{"compound": "Ti₈N₃O", "space_group": "C2/m", "system": "neutral interstitial Ti, 36-atom cell, from the pure elements", "method": "HSE", "remark": "doubtful: it includes the strain energy of another functional's geometry", "formation energy [eV]": 5.27}
{"compound": "Nb-Ru-Fe compound NbRu₂Fe", "space_group": "Fm3̄m", "system": "neutral Nb-on-Ru antisite, 32-atom cell, from the pure elements", "method": "GGA-PBEsol", "formation energy [eV]": 0.52}
{"compound": "V-Mn-Co compound V₆MnCo", "space_group": "P4/mmm", "system": "neutral Co vacancy defect, 32-atom cell, from the pure elements", "method": "PET-OMat-S (machine-learned potential)", "formation energy [eV]": 3.28}
{"compound": "ordered Sc₀.₂₅In₀.₁₂₅Al₀.₆₂₅N", "space_group": "Pm", "system": "neutral N vacancy defect (site 5 of 8), 32-atom cell, from the pure elements", "method": "r²SCAN", "formation energy [eV]": 2.83}